* ZrHf2Se6 in P-31m: r2SCAN+D3(BJ) cell volume per atom 25 Å3/atom
* thorium nitride iodide in P4/nmm: r2SCAN+rVV10 cell volume per atom 26 Å3/atom